Calculated properties

NaTaO3 (R3c) / SCAN / average electron effective mass 0.69 m0
rhombohedral In$_{2}$S$_{2}$Se (R$\bar{3}$m, #166) / r2SCAN+rVV10+SOC / average electron effective mass 0.24 m0
Cd6Se3Te2S (P31m) / HISS / average electron effective mass 0.13 m0
orthorhombic Cs$_{3}$RbCa$_{2}$H$_{8}$ (Amm2, #38) / DFT-r2SCAN / average electron effective mass 0.74 m0
tetragonal ZnCdTe$_{2}$ (P$\bar{4}$m2, #115), +1.5% uniaxial deformation along [110] / DFT-r2SCAN / average electron effective mass 0.10 m0
rhombohedral Sr$_{2}$LaTaO$_{6}$ (R$\bar{3}$, #148) / DFT (LDA) / average electron effective mass 0.66 m0
BaSrH2Cl2 (P4mm) / DFT-r2SCAN / average electron effective mass 0.57 m0
Fr4RuO4 (I4/m) / r2SCAN+rVV10 / average electron effective mass 16.00 m0
monoclinic Ce$_{5}$Ta$_{2}$O$_{12}$ (C2/m, #12) / r2SCAN+U / average electron effective mass 3.50 m0
Li6Rh2O7 (P-1) / DFT-r2SCAN / average electron effective mass 6.10 m0
C24H24CoN6O4 (P-1) / r2SCAN+rVV10 / average electron effective mass 20.00 m0
monoclinic CsRb$_{2}$TlCl$_{4}$ (P2/m, #10) / r2SCAN+rVV10 / average electron effective mass 0.74 m0
trigonal BaHfSb$_{2}$O$_{8}$ (P$\bar{3}$m1, #164) / LMBJ / average electron effective mass 0.56 m0
trigonal CsRbPb$_{2}$As$_{2}$ (P3m1, #156) / r2SCAN+rVV10 / average electron effective mass 0.32 m0
MgZnSe2 (R3m) / DFT-r2SCAN / average electron effective mass 0.16 m0
cubic indium(I) chloride (Fm$\bar{3}$m, #225) / DFT-HSE06 / average electron effective mass 0.32 m0